Na3NbO4 in C2/m, no. 12; HSE06; calculated band gap: 5.67 eV